VSi2 on CdZnTe2(001) by r2SCAN → areal energy density of the interface 1.51 J m-2
In$_6$Y$_5$Ca (space group Immm) by r2SCAN → unscreened Drude plasma frequency ħω_p 3.52 eV, lowest principal unscreened plasma frequency 3.42 eV, energy of the lowest plasmon mode 12.28 eV, localized surface plasmon resonance quality factor −ε$_1$/ε$_2$ at 633 nm 0.04, fraction of incident sunlight absorbed by an opaque specimen 40 %, visible light transmission (VLT) through a 10 nm film 17 %
Fe$_{13}$Ge$_3$ (space group Pm$\bar{3}$m) by PBEsol+DMFT → maximum long-time d-shell magnetic moment in the paramagnetic phase 2.423 μB, highest instantaneous on-site magnetic moment of the d electrons 2.653 μB
La$_2$NH$_3$ (space group C2/m) by r2SCAN → 1s-projected electron count per H site in the occupied bands 1.2, H 1s-band center vs. VBM (occupied states) -2.16 eV